1. TiFeRhGe (space group F4̄3m): DFT-r2SCAN ħω_p 2.78 eV, square root of the mean-square Fermi velocity 3.67 ×10⁵ m/s, resistivity–mean free path product (ρλ) 23.8 ×10⁻¹⁶ Ω m²
2. NdCdPO (space group R3̄m): r2SCAN shifted to the HSE06 gap (remark: 4f levels left out) computed absorption onset energy minus bandgap 0.79 eV, direct absorption edge (α = 10 μm⁻¹) 3.03 eV, direct absorption coefficient at 589 nm 0.19 per μm, limiting efficiency of a 0.5-micrometre-thick solar cell based on the direct absorption spectrum 8.4 %